Calculated properties

Crystal & Space group & System & Functional & Remark & Result \\
\hline
ilmenite CdSnO3 & - & electrons & HSE06+SOC & - & (PF/τ)_max (300 K) 2.0 ×10¹⁰ W/(m K² s); (PF/τ)_max (600 K) 5.4 ×10¹⁰ W/(m K² s); (PF/τ)_max (900 K) 9.8 ×10¹⁰ W/(m K² s) \\
MgBeTe2 & I-42d, tetragonal & for T = 600 K & r2SCAN+rVV10 & - & phonon thermal conductivity in the a direction inside one 100 nm grain 4.2 W/mK; intragranular κ_lat along the b axis (grain size 100 nm) 4.2 W/mK; grain-interior phonon thermal conductivity parallel to c at 100 nm grain size 3.8 W/mK \\
Ni8Si2As & Immm & - & r2SCAN meta-GGA & - & Ni 3d PDOS at E_F (states/eV/Ni atom) 0.50; Si 3p PDOS at E_F (states/eV/Si atom) 0.18; As 4s PDOS at E_F (states/eV/As atom) 0.029; As 4p PDOS at E_F (states/eV/As atom) 0.39 \\
ScNi3 & Pm-3m, cubic & - & r2SCAN meta-GGA & - & ε_2^inter(0.5 eV) 18; ε_2^inter(0.75 eV) 22; ε_2^inter(1 eV) 23; ε_2^inter(1.25 eV) 22; ε_2^inter(1.5 eV) 33; ε_2^inter(2 eV) 36 \\
C6H9N3S2 & P21, monoclinic & -1.5% biaxial strain parallel to (001) & DD-r2SCANH & - & calculated VBM–CBM gap 3.95 eV \\
CsRbLi4BiSb & Pmm2, orthorhombic & - & HSE06 hybrid DFT & - & effective mass of electrons 0.20 m0 \\
Sc6Te3Se2S & C2/m & - & HSE06 hybrid DFT & - & calculated electronic band gap E_g with SOC included 0.00 eV \\
InHf4Te8 & R-3m, rhombohedral & - & r2SCAN+rVV10 & - & ρ × λ (worst axis) 387 ×10⁻¹⁶ Ω m² \\
Ba6PtS5 & C2/m, monoclinic & for T = 600 K & r2SCAN+rVV10 & - & upper cut-off frequency enclosing 50% of the integrated spectral thermal conductivity κ(ω) 30 cm^-1; upper cut-off frequency enclosing 90% of the integrated spectral thermal conductivity κ(ω) 91 cm^-1 \\
Mg3ZnTe4 & P-43m, cubic & - & r2SCANh & - & atomic volume 32.3 Å³ per atom \\
wolframite InTaO4 & P2/c, monoclinic & start: r²SCAN & GW (G0W0@r2SCAN) & - & calculated VBM–CBM gap 5.71 eV \\
orthorhombic LaRh (010) deposited on rhombohedral SrCN2 (01-12) & - & - & r2SCAN+rVV10 & - & shortest nearest-neighbour distance across the interface 2.60 angstrom; interface dipole barrier 1.11 eV \\
TiMoSi3C5 & P3m1, trigonal & +1% biaxial strain parallel to (0001) & PET-OMat-S (machine-learned potential) & - & ΔE vs. the undeformed cell 2.469 meV/atom; average in-plane normal stress (+ tensile, − compressive) 3.480 GPa \\
antifluorite K2PtCl6 & Fm-3m, cubic & platinum vacancy (V_Pt) & r2SCAN+rVV10 with HSE06 band edges & - & ZPL energy for electron capture by the +1 charge state 1.72 eV; configuration-coordinate crossing-point barrier for electron capture by the +1 charge state 0.04 eV \\
Rh2Pd3Pt3 & Immm, orthorhombic & - & r2SCAN meta-GGA & - & Rh 4d PDOS at E_F (states/eV/Rh atom) 1.24; Pd 4d PDOS at E_F (states/eV/Pd atom) 0.79; Pt 5d PDOS at E_F (states/eV/Pt atom) 1.01 \\
Ti2WAl2 & C2/m, monoclinic & -2.4% biaxial strain parallel to (001) & EAM (force field) & doubtful: it relaxed to a cell whose proportions differ from the given one's by over 8% & ΔE vs. the undeformed cell 10.81 meV/atom; average in-plane normal stress (+ tensile, − compressive) -4.299 GPa \\